Task: estimate the PET-MAD-S 1.6+D3(BJ) (machine-learned potential) result for 10H-ZnS.
Answer: cell volume V 385.6 Å³ and number of atoms in the cell 20

Task: estimate the r2SCAN result for Zn₂Au₅Sr₅ (C2/m, monoclinic).
Answer: cell volume V (24 atoms) 655.9 Å³

Q: What does HSE06+D3(BJ) give for Mg₆TeS₅ (Cm, monoclinic)?
A: The cell volume V is 566.7 Å³, the number of atoms in the cell is 24 and the volume per atom is 23.61 Å³.

Q: What does PET-OMAD-S+D3(BJ) (machine-learned potential) give for zinc-blende CuCl (F-43m)?
A: The cell volume V (Z = 4) is 142.9 Å³.

Task: estimate the r2SCAN result for RuTiP (P6̄2m, hexagonal).
Answer: cell volume V (Z = 3) 122.9 Å³

Q: What does r2SCAN give for Sn₂Rh (I4/mcm, tetragonal)?
A: The cell volume V is 236.4 Å³ and the number of atoms in the cell is 12.

Task: estimate the HSE06 result for Zn₄Ge₄TeSe₃ (P3m1, trigonal) (remark: doubtful: this method may have relaxed the cell to another structure than the given one).
Answer: cell volume V 290.2 Å³ and number of atoms in the cell 12

Q: What does SevenNet-l3i5 (machine-learned potential) give for CuAl₂ (I4/mmm, tetragonal)?
A: The cell volume V is 86.95 Å³ and the number of atoms in the cell is 6.

Q: What does LDA give for BiMnSbTe₄ (R3m, rhombohedral)?
A: The cell volume V (hexagonal axes) is 619.5 Å³ and the number of atoms in the cell is 21.

Task: estimate the PBEsol result for BaPbTi2O6 (Amm2).
Answer: cell volume V 250.1 Å³ and number of atoms in the cell 20

Q: What does MACE-MPA-0 (machine-learned potential) give for Cu₃MnTi₄ (P4/mmm, tetragonal)?
A: The cell volume V (8 atoms) is 113.1 Å³ and the volume per atom is 14.14 Å³.

Q: What does MACE-MPA-0 (machine-learned potential) give for ZrHf₃CN₂ (I4mm, tetragonal)?
A: The cell volume V is 191.1 Å³ and the number of atoms in the cell is 14.

Task: estimate the PBE+D4 result for ordered In₀.₅Ga₀.₅Se (R3m, rhombohedral).
Answer: cell volume V (hexagonal axes, 12 atoms) 319.0 Å³

Task: estimate the r2SCAN result for Zn3In2O4 (I-4m2).
Answer: cell volume V 280.6 Å³ and number of formula units Z 2

Task: estimate the r2SCAN result for Cu₂Mg₂SbP (Pmc2₁, orthorhombic).
Answer: cell volume V 205.9 Å³, number of formula units Z 2 and volume per atom 17.16 Å³

Task: estimate the PBEsol result for MgNaSb (Cmc2₁, orthorhombic).
Answer: cell volume V (Z = 4) 380.4 Å³

Q: What does PBE give for Ni₃Tm₂B₂C₄ (Cmmm, orthorhombic)?
A: The cell volume V is 211.2 Å³ and the number of atoms in the cell is 22.

Q: What does AM05 give for BSb (F4̄3m, cubic)?
A: The cell volume V (Z = 4) is 143.2 Å³.

Task: estimate the PBEsol result for NaCl-type LaAs.
Answer: cell volume V (Z = 4) 228.1 Å³

Task: estimate the LDA result for In2Ga3P3Te2Se (Pmm2).
Answer: cell volume V (Z = 1) 272.5 Å³

Q: What does r²SCAN+rVV10 give for Sn3W(PO4)6 (R3)?
A: The cell volume V (hexagonal axes, Z = 3) is 1381 Å³.

Task: estimate the r2SCAN result for Sr4Hf3TiO11 (Pm).
Answer: cell volume V 267.2 Å³ and number of atoms in the cell 19

Task: estimate the HISS+SOC result for WV (Fd3̄m, cubic).
Answer: cell volume V (Z = 8) 230.3 Å³ and volume per atom 14.39 Å³

Q: What does PBE give for Pt₄YSi₂ (P4₂/mnm, tetragonal)?
A: The cell volume V is 234.2 Å³ and the number of atoms in the cell is 14.

Task: estimate the LDA result for AlIrMnTa (F4̄3m, cubic).
Answer: cell volume V 218.4 Å³ and number of atoms in the cell 16

Task: estimate the r²SCAN+rVV10 result for ZnY₃S (Pnma, orthorhombic).
Answer: cell volume V (Z = 4) 495.8 Å³

Task: estimate the r²SCAN+rVV10 result for Zn₂Ba₆O (P2₁/c, monoclinic).
Answer: cell volume V (Z = 2) 693.7 Å³

Q: What does r2SCAN give for Ca2PtZn6 (P-3m1)?
A: The cell volume V (9 atoms) is 161.0 Å³.

Q: What does PBEsol give for Ga₂Al₂Y (I4/mmm, tetragonal)?
A: The cell volume V (Z = 2) is 194.5 Å³ and the volume per atom is 19.45 Å³.

Q: What does MACE-MPA-0 (machine-learned potential) give for Si₂COS (Cc, monoclinic)?
A: The cell volume V (20 atoms) is 318.9 Å³.

Q: What does r²SCAN+rVV10 give for Bi2ZnFeTe5 (Cm)?
A: The cell volume V (Z = 16) is 4559 Å³ and the volume per atom is 31.66 Å³.

Task: estimate the revPBE+D3 result for D022 Ni₃V.
Answer: cell volume V (Z = 2) 85.36 Å³ and volume per atom 10.67 Å³